Computed values

Crystal & Space group & System & Functional & Remark & Mean electron effective mass [m_e] \\
\hline
luzonite-type Ga₃InN₄ & - & - & DFT (r2SCAN) & - & 0.14 \\
NaSr4Sb3O12 & P21/c & - & DFT (r2SCAN) & - & 0.50 \\
Hg₂LiCl₅ & P1 & - & r²SCAN+rVV10 & - & 0.76 \\
C₇H₁₇NaO₁₀ & P2₁ & - & r²SCAN+rVV10 & - & 9.00 \\
Mg₂Na₂P₃O₉N & P2₁3 & - & DFT (r2SCAN) & - & 0.50 \\
WLa₃N₅ & I4/mcm & - & DFT (r2SCAN) & - & 1.50 \\
Sr3Y2BiCu3FeO12 & Amm2 & - & r²SCAN+U & - & 1.10 \\
NiCu₂O₄ & I4₁/a & - & r²SCAN+U & - & 6.00 \\
Ga2AsPS6Se2 & P1 & - & r²SCAN+D3(BJ) & - & 0.95 \\
HgLi₂GeF₈ & C2/m & - & DFT (r2SCAN) & - & 0.70 \\
MnBaS₃ & C2/c & - & DFT (r2SCAN) & - & 1.20 \\
NpBa₂Rb₃O₆ & C2/m & - & DFT (r2SCAN) & - & 10.00 \\
Tl₃Fr₂Br₅ & C2/m & - & r²SCAN+rVV10 & - & 1.00 \\
Be₂LiNaSb₂ & P-3m1 & - & TASK & doubtful & 0.38 \\
YNaTe₄O₁₀ & P4₂/nbc & - & DFT (r2SCAN) & - & 0.58 \\
Bi2WO6 & C2/m & -1.5% uniaxial strain along [010] & DFT-PBEsol & - & 1.01 \\
TiCu₂S₃ & Cc & - & DFT-PBEsol & - & 0.90 \\
KLiTlAs & R3m & - & PBEsol+D3(BJ) & - & 0.29 \\
Sc4InAlN6 & C2/m & - & DFT-PBEsol & - & 0.40 \\
VMgLa₂O₆ & R-3 & - & r²SCAN+U & - & 6.20 \\
K3TmV2O8 & P-3m1 & - & DFT (r2SCAN) & - & 1.90 \\
HgPbBaO₂Cl₂ & Cm & at the lattice parameters of BaPbHgO₂Br₂ & HLE17 & - & 1.16 \\
Ge₄SeF₆ & R3 & - & r²SCAN+rVV10 & - & 0.84 \\
Au2CaSnS3Te & Cm & - & DFT (r2SCAN) & - & 0.34 \\
SbB₂O₄F & P3₂ & - & DFT (r2SCAN) & - & 2.70 \\
Ba₅Sb₂OTe & P4/mmm & - & MVS & - & 0.29 \\
AuRb₂SbS₄ & Pbcm & - & r²SCAN+rVV10 & - & 0.61 \\
Sn₂Pb₃Se₂Te₃ & R3m & - & DFT (r2SCAN) & - & 0.14 \\
CdBaO₂ & R-3m & - & DFT (LDA) & - & 0.27 \\
CoBO3 & R-3c & - & r²SCAN+U & - & 1.80 \\
C5H13N3O3 & P-1 & - & HSE06+D3(BJ) & doubtful & 5.71 \\
BiSb3P4O4 & P1 & - & TASK & - & 0.37 \\